First-principles data

Ba6Pt2HI3 in C2/m by r2SCAN+rVV10 -> ρλ along the worst axis 59.0 ×10⁻¹⁶ Ω m²
Sr2PdCuAs2 in P-6m2, Ba substituting for Sr, 1 in 8 by OFR2 (remark: doubtful) -> DOS within ~0.4 eV of E_F 0.283 states/eV per atom
K4AgF5 in I4/m by r²SCAN -> mean atomic volume 17.9 Å^3/atom
K2SrZrSe4 in P2/m by r2SCAN+rVV10 -> electron band mass 0.68 m_e
MgPd₇Te₂ in No. 139 by r²SCAN -> ρλ along the worst axis 21.9 ×10⁻¹⁶ Ω m²
MgNi₃B₂ in No. 181 by r²SCAN -> TCR at 300 K 0.43 % per K, electrical resistivity at 77 K 3.3 μΩ cm, resistivity of a 8 nm nanowire along the most favorable of the three axes at 300 K 43 μΩ cm, current-weighted electron mean free path at 300 K 15 nm, Drude relaxation time at 300 K 49 fs, Wiedemann–Franz estimate of κ_e at T = 300 K 22 W/m-K
Zr₄SnC₂P in No. 187 by r²SCAN -> mean imaginary part of the interband dielectric function from 800 to 2500 nm 28
YPd6Cu in P4/mmm by r²SCAN -> 400–700 nm absorption cross section per volume of a sphere in water in the small-particle limit 14 μm²/μm³, 700–1350 nm absorption cross section per volume of a sphere in water in the small-particle limit 6.3 μm²/μm³
Sr₃SbBO₃ in No. 194, for T = 300 K by r²SCAN -> a-axis lattice thermal conductivity 3.0 W/m-K, lattice contribution to the b-axis thermal conductivity 3.0 W/m-K, lattice thermal conductivity κ_l in the c direction 2.9 W/m-K
GeO₂ in No. 40 by r²SCAN -> B_0 31 GPa [expt.: GeO2 (amorphous): bulk modulus 23 GPa]
Ba₃Mg₂Zn₃ in No. 63 by r²SCAN -> Ba 5p PDOS per atom integrated over occupied states 6.0, centre of gravity of the occupied Ba 5p states with respect to the Fermi energy -14.22 eV, Zn 3d PDOS per atom integrated over occupied states 10, centre of gravity of the occupied Zn 3d states with respect to the Fermi energy -7.35 eV
Ru₃PtPd₂Si₃ in No. 6, neutral Si-on-Pd antisite defect (3-fold site), 36-atom cell, chemical potentials of the pure elements by OFR2 (remark: doubtful: it includes the strain energy of another functional's geometry) -> formation enthalpy -0.14 eV
PbYb₂Se₄ in No. 62 by r2SCAN+rVV10 -> mean Bader atomic volume of lead 25.0 Å³, mean Bader atomic volume of ytterbium 15.4 Å³, mean Bader atomic volume of selenium 32.9 Å³
YMgScSe₄ in No. 74 by r2SCAN+rVV10 -> m_e*[010] 0.50 m_e, electron effective mass along the a axis 0.52 m_e, effective mass of electrons along the crystallographic c axis 0.53 m_e
La₂Rh₂CuGe₃ (001) surface in No. 38, terminated by half a layer of La, with Ge and 2 Rh beneath and, on the other side, terminated by half a layer of La, with Ge and Cu beneath by r²SCAN -> mean surface energy γ 1.29 J/m², average isotropic surface stress (positive = tensile) 1.0 N/m
La₂Rh₄In₃ in No. 64 by r²SCAN -> magnetic moment 0.00 μ_B/atom
Sc₅Ir₄Pt in No. 123 by r²SCAN -> B_0 173 GPa
TaV₂MoO₆ in No. 146, under 2.5 GPa pressure by optB88-vdW+U (remark: doubtful: the run may have ended in a false, metastable or unconverged electronic or spin state) -> highest spin moment of any atom 2.438 μB
In₄Ga₂As₃Sb₃ in No. 156, under uniaxial strain of +1% in the [1-100] direction, other dimensions fixed by r²SCAN -> lowest zone-center optical phonon frequency (negative if imaginary) 25.86 cm⁻¹
Pd₆PtBi₂ in No. 12 by r²SCAN -> ε″ (interband, 0.5 eV) 100, ε″ (interband, 0.75 eV) 55, ε″ (interband, 1 eV) 43, ε″ (interband, 1.25 eV) 35, ε″ (interband, 1.5 eV) 30, ε″ (interband, 2 eV) 21
LaGaSi in No. 109 by PET-OMAD-S (machine-learned potential) -> lowest zone-center optical phonon frequency (negative if imaginary) 70.68 cm⁻¹
wurtzite AlN, substitutional B on the Al site neighboring substitutional B on the Al site by r²SCAN (remark: some electrons of B_Al–B_Al(-2) may be the host's own) -> metastable trap level E_t − E_v (-1/-2) 4.20 eV
NbP2S8 in P-4n2 by r²SCAN -> m_h* (ab plane) 30 m_e, hole effective mass along the c axis 1.5 m_e
Tl5V2Cl12 in P-1 by r2SCAN+U+rVV10 -> first-neighbor distance r(V–Cl) 2.30 Å, first-neighbor distance r(Tl–Cl) 2.92 Å